Simulation summary

K2NiF4-type barium orthostannate by HSE06 → volume of the conventional unit cell (Z = 2) 228.9 Å³
KTl$_2$AuO$_2$ [Pnnm, no. 58] by r2SCAN+rVV10 → cell volume (12 atoms) 267.4 Å³, volume per atom 22.28 Å³
AcTe$_3$ [Cmcm, no. 63] by r2SCAN+rVV10 → volume of the conventional unit cell 549.0 Å³, number of atoms in the cell 16
ZnTe [F-43m] by PBE+SOC → unit cell volume 242.5 Å³, number of atoms in the cell 8
NbSiSe$_4$I$_4$ [P-1, no. 2] by r2SCAN+rVV10 → cell volume (Z = 2) 693.0 Å³
HfZr2Ti3Nb3Ga3 [Cmm2] by BEEF-vdW → volume of the unit cell (Z = 2) 438.0 Å³
Ca$_2$PdZn$_2$ [Immm, no. 71] by PBEsol → unit-cell volume 212.7 Å³, number of formula units Z 2
Mg$_2$Ga$_4$Ge [I4/mmm, no. 139] by r2SCAN → unit cell volume (28 atoms) 527.2 Å³, volume per atom 18.83 Å³
Nd$_2$Sb [I4/mmm, no. 139] by r2SCAN+rVV10 → conventional cell volume 365.5 Å³, number of atoms in the cell 12, volume per atom 30.46 Å³
ZrTaN$_2$ [P-3m1, no. 164] by LDA → unit cell volume 44.46 Å³, number of atoms in the cell 4, volume per atom 11.12 Å³
CoCu$_8$ [I4/mmm, no. 139] by EAM (force field) → unit-cell volume 211.5 Å³, number of formula units Z 2
Sr$_2$AuAl [R3m, no. 160] by r2SCAN+D3(BJ)-ATM+SOC → volume of the unit cell (hexagonal axes, 12 atoms) 421.2 Å³
FeRuP [P-62m, no. 189] by r2SCAN → cell volume V (9 atoms) 105.8 Å³
Co₂NdGe₂ [#139] by r2SCAN → cell volume V (10 atoms) 166.5 Å³
Zr$_6$Al$_4$N$_3$ [C2/m, no. 12] by r2SCAN → unit-cell volume 1221 Å³, number of formula units Z 6
Mo$_5$Ni [C2/m, no. 12] by PBEsol → cell volume V (Z = 2) 176.5 Å³
ScAlH$_6$ [R-3, no. 148] by r2SCAN → cell volume (hexagonal axes) 230.9 Å³, number of atoms in the cell 24
Y$_2$FeC$_2$ [C2/m, no. 12] by r2SCAN+rVV10 → volume of the conventional unit cell (20 atoms) 314.5 Å³, volume per atom 15.72 Å³
BaZn$_2$ [P6/mmm, no. 191] by MACE-MPA-0 (machine-learned potential) → cell volume (3 atoms) 86.99 Å³, volume per atom 29.00 Å³
ErTa$_4$C$_5$ [R-3m, no. 166] by r2SCAN → cell volume V (hexagonal axes) 352.8 Å³, number of atoms in the cell 30
Lu$_4$N$_2$O$_3$ [C2/m, no. 12] by MACE-MPA-0 (machine-learned potential) → unit cell volume (18 atoms) 259.8 Å³, volume per atom 14.43 Å³
Sc$_5$Mg$_4$Ni [P4/mmm, no. 123] by r2SCAN → volume of the conventional unit cell 218.2 Å³, number of atoms in the cell 10
suanite (magnesium pyroborate) by r2SCAN → volume of the conventional unit cell (Z = 4) 342.4 Å³, volume per atom 9.510 Å³
SiGeO$_4$ [Cmmm, no. 65] by r2SCAN → unit cell volume 102.3 Å³, number of atoms in the cell 12, volume per atom 8.527 Å³